| formula | space group | theory | result |
|---|---|---|---|
| Zr2MnFeIr2Al2 | P-4m2 | PBEsol | N(E) within ~0.2 eV of E_F 0.673 states/eV per atom; spin polarization P close to the Fermi level -78.74 %; maximum atom-resolved spin moment 0.995 μ_B; magneto-crystalline anisotropy energy per atom (positive values indicate an easy axis) -0.049 meV per atom; MAE per unit volume (positive for easy-axis anisotropy) -0.532 MJ/m³; M_orb for the most magnetic atomic species 0.057 μ_B |
| FeIr6Cu | P4/mmm | HSE12s | N(E) within ~0.2 eV of E_F 0.626 states/eV per atom; spin polarization P close to the Fermi level -35.23 %; maximum atom-resolved spin moment 3.817 μ_B |